DFT results

1. Gd2NiO4 [I4/mmm]: r2SCAN+U magnetic moment 0.00 μB/atom
2. Zn3Te2Se [Cc]: r2SCAN meta-GGA magnetic moment 0.00 μB/atom
3. WFe14Si [Cmmm]: r2SCAN meta-GGA magnetic moment 2.13 μB/atom
4. C3H6Cl4CuN2O [P2_1/c]: r2SCAN+rVV10 magnetic moment 0.00 μB/atom
5. Rh3Ge5 [P2_1/c]: r2SCAN meta-GGA magnetic moment 0.00 μB/atom
6. CaSiAs2 [Pna2_1]: r2SCAN meta-GGA magnetic moment 0.00 μB/atom
7. CeCo3B2 [P6/mmm]: vdW-DF-cx magnetic moment 0.00 μB/atom
8. FeIrNi6 [P4/mmm]: PBEsol+SOC magnetic moment 0.83 μB/atom
9. Co8NiPd [Pmmm], superlattice period 1 + 1: MVS magnetic moment 1.56 μB/atom
10. BaTi8O16 [P-1]: r2SCAN+U magnetic moment 0.00 μB/atom
11. CoV3(PO4)4 [P1]: r2SCAN+U magnetic moment 0.08 μB/atom
12. CuAu2F12 [C2/c]: r2SCAN+U magnetic moment 0.07 μB/atom
13. La2CuPuS5 [Cmc21]: r2SCAN meta-GGA magnetic moment 0.56 μB/atom
14. CsKBaMnBr6 [P3m1]: B1WC magnetic moment 0.50 μB/atom
15. NpB6O12 [R-3]: r2SCAN+rVV10 (remark: the magnetic order is undecided) magnetic moment 0.05 μB/atom
16. WN2 [Cm]: r2SCAN meta-GGA magnetic moment 0.00 μB/atom
17. Ba6P2N [P2_1/c]: r2SCAN+rVV10 magnetic moment 0.11 μB/atom
18. RuNi3Cu2 [P3m1], (11-20) face, 3.8 Å thick layer: r2SCAN meta-GGA magnetic moment 0.68 μB/atom
19. IrCu2Ni [I4/mmm]: DFT (PBEsol) magnetic moment 0.19 μB/atom
20. Sc2Co3Ge5 [C2/c]: r2SCAN meta-GGA magnetic moment 0.00 μB/atom
21. MnNiTe [R3m]: r2SCAN meta-GGA magnetic moment 0.00 μB/atom
22. NaLi5Zn3Se3S3 [P31m]: r2SCAN meta-GGA magnetic moment 0.00 μB/atom
23. ZnInAsS [R3m]: r2SCAN+rVV10 magnetic moment 0.00 μB/atom
24. YbNb(PO4)2 [C2/m]: r2SCAN meta-GGA magnetic moment 0.08 μB/atom
25. Li2Gd2Fe5Cu3 [Pmmm]: PBE+U magnetic moment 0.35 μB/atom
26. RbNa2MoF6 [Pnnm]: r2SCAN+U magnetic moment 0.30 μB/atom
27. CaBi4O9 [P2/c]: HSE06 hybrid DFT magnetic moment 0.00 μB/atom
28. DyNi2Pb [Fm-3m]: DFT-LDA magnetic moment 1.34 μB/atom
29. C15 HfZn2 [Fd-3m]: DFT-LDA magnetic moment 0.06 μB/atom
30. Ti3TaC2N2 [R-3m]: r2SCAN meta-GGA magnetic moment 0.00 μB/atom
31. L12 Mn3Ge [Pm-3m], under biaxial strain of +1.6% in the (111) plane, other dimensions fixed: GAM magnetic moment 2.83 μB/atom [measured: unstrained Mn3Ge (D0_22, I4/mmm): saturation moment per atom = 0.23 μB (298 K, composition Mn3.4Ge)]
32. Ag2GeSe2S [Cmc2_1]: r2SCAN meta-GGA magnetic moment 0.00 μB/atom